DFT results

Sc2TiAlN (space group P4/mmm)
functional: GGA-PBEsol
lowest optical phonon at the zone centre (negative if imaginary): 206.7 cm⁻¹
resistivity from phonons at 300 K (in the basal plane): 30.46 μΩ cm
resistivity from phonons at 300 K (along c): 33.89 μΩ cm
electron-phonon coupling constant λ: 0.354
electrons' mean free path at 300 K: 4.498 nm

Ga4Al3In3P4Sb6 (space group Cm)
functional: r²SCAN
calculated band gap: 0.3 eV